First-principles data

ordered BiBr0.5Cl0.5 (#8)
functional: DFT-r2SCAN
highest nuclear quadrupole resonance frequency of ²⁰⁹Bi: 291.9 MHz